formula	space group	theory	volume of the conventional unit cell [Å³]	number of formula units Z
Ti3Co2SiP2	Cmcm	GGA-PBE	417.9	4